Within SCAN+rVV10, Cu2C3S3 in P-1 (remark: doubtful: the average over energy may be far from the value at the Fermi level itself, and can even change the other way) is found to have a DOS near E_F (about ±0.4 eV) of 0.191 states/eV per atom.
R-3m Bi2Te3(0001) on Fm-3m PbS(111) was studied in r2SCAN+rVV10, where its work of separation W_sep equals 0.31 J/m2 and its closest atomic contact across the interface equals 3.52 Å.
Within r2SCAN with spin–orbit coupling, CB electrons in cubic cadmium fluoride is found to have a thermopower S with 1e+18 carriers/cm³ at 600 K of -467 μV K⁻¹, a thermopower S with 1e+19 carriers/cm³ at 600 K of -273 μV K⁻¹ and a thermopower S with 1e+20 carriers/cm³ at 600 K of -106 μV K⁻¹.
Within r2SCAN meta-GGA, Rh2Ca3Ge7 in Cmmm is found to have a reflectance at 450 nm of 49 %, a reflectance at 550 nm of 50 %, a reflectance at 633 nm of 58 % and a reflectance at 650 nm of 59 %.
Within r2SCAN meta-GGA, BaGd2PtO5 in P4/mbm is found to have a shear modulus of elasticity of 62.6 GPa, a Young's modulus of elasticity of 164 GPa, a ν of 0.31, a density of 9.31 g/cc, a bulk modulus of elasticity of 144 GPa and a universal elastic anisotropy index of 0.27.
Within r2SCAN meta-GGA, OsCoRbP2 in I-4m2 is found to have a real part of the dielectric function at 633 nm of 9.7 and an imaginary part of the dielectric function at 633 nm of 14.
MgPdAu4 in C2/m was studied in r2SCAN meta-GGA, where its CIELAB lightness equals 80, its a* equals 4, its CIELAB b* equals 6 and its CIELAB chroma C* equals 7.
Within HSE06 hybrid DFT, 8H-silicon carbide in P63mc (-1.5% axial strain in the [1-100] direction) is found to have a theoretical electronic band gap of 2.48 eV. As measured, unstrained SiC (8H, P63mc) has a band gap of 2.86 eV (indirect, exciton gap).
Within r2SCAN+rVV10, R-3m LiRhO2(10-14) on R-3m CuRhO2(01-12) is found to have a work of separation W_sep of 2.53 J/m2, a closest atomic contact across the interface of 1.99 Å and a potential step due to the interface dipole of -0.500 eV.
Sn replacing Mg in Co4ZrMg in F-43m (1 out of 4) was studied in PBEsol+DMFT, where its maximum dynamically screened moment of a d shell in the paramagnetic state equals 0.413 μB and its largest instantaneous d-electron local moment equals 1.493 μB.
Ge vacancy in zinc-blende SiGe in F-43m (an ordered alloy) was studied in HSE06 hybrid DFT (remark: v_Ge(-1) can rearrange into a lower defect; another spin is within 0.1 eV), where its total magnetic moment in charge state -1 equals 1 μB.
Zn2PtSc3 in P-3m1 was studied in r2SCAN meta-GGA, where its Eliashberg coupling constant λ equals 0.53, its proportion of the total e-ph coupling strength λ carried by the three lowest-lying branches equals 51 %, its T_c equals 0.97 K, its T_c (anisotropic) equals 1.2 K, its McMillan T_c equals 1.2 K and its critical temperature T_c estimated with the Allen–Dynes equation equals 1.2 K.
Within r2SCAN+rVV10, La2TeS in R-3m is found to have a shear modulus of elasticity of 35.7 GPa, a Young's modulus of elasticity of 91.7 GPa, a ν of 0.28, a density of 6.19 g/cc, a bulk modulus of elasticity of 70.9 GPa and a universal elastic anisotropy index of 2.4.
Within r2SCAN meta-GGA, RuCu2O3 in C2/m is found to have a formation enthalpy of -0.77 eV atom⁻¹.
Within r2SCAN+rVV10 and r2SCAN, P2TeS6 in R3 is found to have a peak center of the strongest Raman line of 239 cm-1, a percentage of the total Raman spectral area in the strongest line of 36, a scattering efficiency of the strongest Raman line of 6400 ×10⁻⁹ per cm per sr, a Raman efficiency summed over all modes of 18000 ×10⁻⁹ per cm per sr and an average ion-clamped dielectric constant of 7.79.
Within HSE06 hybrid DFT, NiRb2Br5 in I4mm is found to have a magnetization M of 0.12 μ_B/atom.
YInBi in I4/mmm was studied in r2SCAN+rVV10, where its unscreened intraband plasma energy equals 3.83 eV, its lowest plasmon excitation energy equals 13.47 eV, its LSPR quality factor −ε′/ε″ (λ = 633 nm) equals 0.28, its total solar absorptance of an opaque surface equals 42 %, its daylight transmission at 10 nm thickness equals 24 % and its hyperbolic window width equals 0.00 eV.
Within r2SCAN meta-GGA, Ba2NdSbO6 in R-3 is found to have a static dielectric constant of 22.2.
SrBaB12O8N8 in C2 (temperature: 300) was studied in Boltzmann equation in r2SCAN, where its mode-averaged phonon linewidth normalized by frequency at room temperature with the r2SCAN meta-GGA equals 2.1 % and its proportion of κ_L due to wave-like phonon tunnelling at room temperature (Boltzmann equation, r2SCAN) equals 8.15 %.
P-type carriers in Ir2ZnS4 in Fd-3m was studied in HSE06 with spin–orbit coupling, where its maximum power factor per unit relaxation time (PF/τ) at room temperature equals 34 ×10¹⁰ W/(m K² s), its maximum power factor per unit relaxation time (PF/τ) at 600 K equals 59 ×10¹⁰ W/(m K² s) and its maximum power factor per unit relaxation time (PF/τ) at 900 K equals 74 ×10¹⁰ W/(m K² s).
Within r2SCAN meta-GGA, Zn3BaO4 in Cmc21 is found to have a formation enthalpy of -1.92 eV atom⁻¹.
WO3 (tungsten(VI) oxide) in Pbcm (+1.5% axial strain in the [100] direction) was studied in HSE06 hybrid DFT, where its maximum first-shell bond length around oxygen equals 1.885 Å.
Within DFT (PBEsol), the (110) face of Mn2TaHf in P4/mmm (slab thickness = 4.3 Å) is found to have a work function Φ of 4.26 eV.
ScMg2O3 in Immm (partner: Mg(0001), face: (0 1 0)) was studied in r2SCAN+rVV10, where its W_ad on Mg(0001) (r²SCAN+rVV10) equals 1.59 J/m2.
Within r2SCAN meta-GGA, Lu2Co12P7 in P-6 is found to have a 5d-projected local density of states at the Fermi level per eV per lutetium atom of 0.30, a 4f-projected local density of states at the Fermi level per eV per lutetium atom of 0.003, a 3d-projected local density of states at the Fermi level per eV per cobalt atom of 0.48 and a 3p-projected local density of states at the Fermi level per eV per phosphorus atom of 0.14.
Within r2SCAN+SOC, Bi substituting for W (site 1 of 4) in Nb2W2CN3 in P3m1 (8.33% Bi) is found to have a DOS near E_F (about ±0.4 eV) of 0.259 states/eV per atom.
ZnFeHf2 in P4/mmm was studied in r2SCAN meta-GGA, where its d_NN(Hf–Fe) equals 2.80 Å and its d_NN(Hf–Zn) equals 2.80 Å.
Y3Mg3Rh2Pt in P-62m was studied in r2SCAN meta-GGA, where its reflectance at 450 nm equals 56 %, its reflectance at 550 nm equals 56 %, its reflectance at 633 nm equals 60 % and its reflectance at 650 nm equals 61 %.
Within r2SCAN meta-GGA, Ni3Mg2Sb in R-3m is found to have an elastic stiffness constant C11 of 191 GPa, an elastic stiffness constant C12 of 65.8 GPa, an elastic stiffness constant C13 of 80.5 GPa, an elastic stiffness constant C33 of 251 GPa, an elastic stiffness constant C44 of 57.7 GPa and an elastic stiffness constant C14 of 15.2 GPa.
Fe5CrTi6 in Immm was studied in r2SCAN with spin–orbit coupling, where its MCA constant equals 0.044 MJ/m³, its E_MCA equals 0.0075 meV per magnetic atom, its magnetocrystalline anisotropy field μ₀H_A equals 0.37 T, its dimensionless magnetic hardness (κ) equals 0.80, its theoretical limit of the magnetic energy product (BH)_max equals 17 kJ/m³ and its net spin magnetization equals 0.29 T.
Cu2GeTe3(010) [Imm2]/BaTiO3(100) [Amm2] was studied in r2SCAN+rVV10 (remark: this method failed a lab check: work of separation), where its work of separation W_sep equals 0.43 J/m2.
PuBi2TlO8 in C2/m was studied in r2SCAN meta-GGA, where its electron mass parallel to the b-axis equals 1.3 m_0, its electron mass 17° off the ab-plane normal equals 1.4 m_0 and its electron effective mass m_e* at 17° from a equals 23 m_0.